First-principles data

Ba2CdSe3 (Pnma) / r²SCAN+rVV10 / unit-cell volume (Z = 4): 745.0 Å³
SnSe2 (I-42d) / r²SCAN+rVV10 / unit cell volume (Z = 4): 368.5 Å³ / volume per atom: 30.71 Å³
Rb3GaF6 (rubidium gallium fluoride) (Fm-3m, cubic) / r²SCAN+rVV10 / unit-cell volume (40 atoms): 718.4 Å³
GaHfTe (gallium hafnium telluride) (P4/nmm, tetragonal) / GGA-PBEsol / volume of the conventional unit cell: 124.4 Å³ / number of atoms in the cell: 6
AuCuIn2Se4 (gold copper indium selenide) (I-4, tetragonal) / HSE / cell volume: 418.7 Å³ / number of formula units Z: 2
NaTaMoO6 (C2/c) / HSE / volume of the unit cell (Z = 4): 513.7 Å³ / volume per atom: 14.27 Å³
Cs2AuInBr6 (cesium gold indium bromide) (Fm-3m, cubic) / SevenNet-0 (machine-learned potential) / unit cell volume: 1404 Å³ / number of atoms in the cell: 40
bismuth tellurochloride (BiTeCl) (P6_3mc, hexagonal) / GGA-PBE / unit-cell volume (6 atoms): 224.4 Å³
Mg4Hf2Ti2P3N5 (P1, triclinic) / r²SCAN / volume of the unit cell: 232.7 Å³ / number of formula units Z: 1
LiCNS (Pnma, orthorhombic) / GGA-PBEsol / unit cell volume (16 atoms): 233.3 Å³
intermetallic TiTa2NbCo8 (R3m, rhombohedral) / GGA-PBEsol / conventional cell volume (hexagonal axes, Z = 3): 435.6 Å³
intermetallic PtIrNi2Al4 (Amm2, orthorhombic) / MACE-MPA-0 (machine-learned potential) / unit cell volume (16 atoms): 210.6 Å³